Computed values

formula & symmetry & case & theory & result \\
\hline
NaAsS$_2$ & #14 & n-type carriers & r2SCAN + spin-orbit coupling & maximum power factor divided by relaxation time at 300 K with a Seebeck coefficient magnitude of at least 100 μV/K 7.3 ×10¹⁰ W/(m K² s) \\
CaTi$_2$O$_4$ (calcium titanium oxide) & #88 & - & r2SCANh & largest site-resolved magnetic moment 0.66 μB; μ_0M_s 0.00 T; energy of the lowest non-ferromagnetic order relative to the ferromagnetic state -25 meV per magnetic atom \\
BaSr$_2$BiN (barium strontium bismuth nitride) & #123 & - & r2SCAN+rVV10 & magnitude of the Sr quadrupole coupling constant 148 MHz; frequency of the uppermost Sr NQR line 24.7 MHz; V$_{zz}$ at the Bi nucleus 20.0 ×10²¹ V/m²; (V$_{xx}$ − V$_{yy}$)/V$_{zz}$ at the Bi site 0.00; magnitude of the Bi quadrupole coupling constant 204 MHz; frequency of the uppermost Bi NQR line 34.0 MHz \\
CrOCl & Pmmn & sheet, 1 layer & rev-vdW-DF2 & cleavage energy E$_{cl}$ 0.22 J m-2 \\
CsBrF$_2$ & #58 & - & r2SCAN+D4 & minimum optical phonon frequency ω$_{min}$ at the Γ point (imaginary modes negative) 24.24 1/cm; average electronic part of the relative permittivity 2.303; mean long-wavelength refractive index 1.517 \\
K3InPu2O9 & P-3m1 & - & r2SCAN & d$_{NN}$(Pu–O) 2.01 angstrom; d$_{NN}$(In–O) 2.17 angstrom; d$_{NN}$(K–O) 2.94 angstrom \\
YMg$_{30}$CrO$_{32}$ (yttrium magnesium chromium oxide) & #123 & - & r2SCAN+U & site-projected magnetic moment of Cr 3.82 μB \\
Zr$_4$PN$_2$S & #187 & - & r2SCAN & bare intraband plasma frequency ħω_p 4.44 eV; lowest principal unscreened plasma frequency 3.33 eV; position of the lowest plasmon resonance 20.09 eV; −Re(ε)/Im(ε) at a wavelength of 633 nm 0.12; α$_s$ (opaque sample) 43 %; daylight transmittance of a 10 nm film 26 % \\
Bi6WO12 & R-3 & N on O's site, site 18f at 0.04 0.17 0.88, in the growth that favours it most & r2SCAN+rVV10 with HSE06 band edges & formation energy at the VBM for charge state +3 0.33 eV; formation energy at the VBM for charge state +2 1.21 eV; formation energy at the VBM for charge state 0 3.40 eV; formation energy at the VBM for charge state -1 4.04 eV \\
Ho$_3$GaS$_6$ (holmium gallium sulfide) & #36 & - & r2SCAN & square of the largest thickness-shear coupling factor k 0.3 %; largest thin-film piezoelectric coefficient e$_{31}$,f 0.23 C m⁻²; largest energy harvesting figure of merit e$_{31}$,f²/ε 0.46 GPa \\
Zr$_3$NbTe$_8$ (zirconium niobium telluride) & #166 & - & r2SCAN+rVV10 & number of 4d electrons per zirconium atom in filled states 2.9; number of 4d electrons per niobium atom in filled states 4.2; centroid of the occupied Nb 4d PDOS (E$_F$ = 0) -2.69 eV; number of 5s electrons per tellurium atom in filled states 1.8; centroid of the occupied Te 5s PDOS (E$_F$ = 0) -11.18 eV; number of 5p electrons per tellurium atom in filled states 4.3 \\
VCrRuSi (vanadium chromium ruthenium silicide) & #216 & - & r2SCAN & theoretical band gap in the semiconducting spin channel 0.15 eV \\